r2SCAN meta-GGA predicts that CuPN2 (I-42d, tetragonal) has a V_zz at the N nucleus of 5.16 ×10²¹ V/m², a η_Q(N) of 0.78, a size of the N NMR quadrupolar coupling C_Q of 2.55 MHz and a highest ν_NQR(N) of 2.41 MHz.
r2SCAN meta-GGA gives KSb2O4(PO4) (C2/c, monoclinic) a K 3p electron count per atom (filled states) of 6.0, an occupied K 3p band center relative to the valence band maximum of -10.88 eV, a Sb 5s electron count per atom (filled states) of 0.7, an occupied Sb 5s band center relative to the valence band maximum of -8.22 eV, a Sb 5p electron count per atom (filled states) of 1.1 and an occupied Sb 5p band center relative to the valence band maximum of -4.90 eV.
r2SCAN meta-GGA predicts that Na4OsN3 (Cc, monoclinic) has a magnitude of the Os spin magnetic moment with spin-orbit coupling of 0.25 Bohr magnetons.
r2SCAN meta-GGA predicts that Ca2Mg(BO3)2 (C2/m, monoclinic) (at 300 K) has a 50% quantile of the κ_L-weighted phonon frequency distribution of 98 1/cm and a 90% quantile of the κ_L-weighted phonon frequency distribution of 306 1/cm.
r2SCAN meta-GGA predicts that the (10-11) surface of FeTa3S6 (P6322) (ending in Ta over S, S, Ta, S, S, Ta, S, S, Ta, S and Fe and, on the other side, ending in S over S, Ta, S and Fe) has an average surface energy of the two slab faces of 1.32 J m-2 and an isotropic part of the mean tensile surface stress of 0.6 N/m.
r2SCAN meta-GGA gives beta-brass (CuZn) a formation energy from the elements of -0.11 eV/atom. As measured, it has a formation enthalpy of -23 kJ/mol, or -0.12 eV/atom.
r2SCAN meta-GGA predicts that Y5SbS4 (Immm, orthorhombic) has a 4d-projected local density of states at the Fermi level per eV per yttrium atom of 0.71, a 5s-projected local density of states at the Fermi level per eV per antimony atom of 0.007, a 5p-projected local density of states at the Fermi level per eV per antimony atom of 0.12 and a 3p-projected local density of states at the Fermi level per eV per sulfur atom of 0.073.
r2SCAN+rVV10 predicts that TlPmGeS4 (P21/m, monoclinic) has a V/N of 25.1 Å^3/atom.
r2SCAN meta-GGA gives NbPdAuZn (P4mm, tetragonal) a modulus of rigidity (G) of 60.7 GPa, a Young's modulus (Y) of 163 GPa, a transverse contraction ratio of 0.34, a calculated density of 12.2 g/cm³, a K of 171 GPa and an elastic anisotropy index Aᵁ of 0.83.
DFT (PBEsol) predicts that Mn2NiSn3 (Cmmm) has a longitudinal acoustic velocity (polycrystalline average) of 4.743 km/s, an aggregate shear-wave velocity V_S of 2.529 km/s and an elastic-constant Debye temperature T_D of 323.6 K.
DFT-LDA gives Rb2Na2SeTe (P4mm) a lowest optical phonon frequency at Γ (imaginary shown as negative) of 55.23 1/cm.
r2SCAN meta-GGA predicts that NiCu3 (I4/mmm, tetragonal) has a CIE L* of 84, an a* value of -1, a CIELAB yellow-blue coordinate b* of 4 and a CIE 1976 a,b chroma of 4.